1. Fr2HgCl4 in I4/mmm, No. 139: r²SCAN+rVV10 calculated Eg 1.86 eV
2. La5CuS8 in I-4, No. 82: HSE06 calculated Eg 2.00 eV
3. Sr2Ca2IrO6 in C2, No. 5: HSE06 calculated Eg 1.28 eV
4. Cs2InSn2Br7 in I4/mmm, No. 139: r²SCAN+rVV10 calculated Eg 1.14 eV
5. C20H42S2 in P-1, No. 2: HSE06 calculated Eg 5.65 eV
6. PbGa2Cl6 in C2/c, No. 15: r²SCAN+rVV10 calculated Eg 2.79 eV
7. K2NaH3 in P-3m1, No. 164: HSE06 calculated Eg 4.47 eV
8. Y3AgSiS7 in P6_3, No. 173: HSE06 calculated Eg 2.78 eV
9. PtGaS in P21: HSE06 calculated Eg 0.61 eV
10. (0001)-oriented Ta3Te4 surface in P6_3/m, No. 176, film thickness 5.3 Å: HSE06 calculated Eg 0.00 eV
11. NbMn3 in R-3m, No. 166: r2SCAN calculated Eg 0.00 eV
12. (101)-oriented Ba3In2O4S2 surface in I4/mmm, No. 139, film thickness 4.2 Å: PBEsol calculated Eg 1.10 eV
13. Be5Fe in F-43m, No. 216, antiferromagnetic order between adjacent (111) planes: r2SCAN calculated Eg 0.00 eV
14. CuAuSb4 in P21/c: r2SCAN calculated Eg 0.00 eV
15. HfFeB4 in Pbam, No. 55: r2SCAN calculated Eg 0.00 eV
16. CsSmCdTe3 in Cmcm, No. 63: DD-r²SCANH (remark: 4f levels left out) calculated Eg 2.59 eV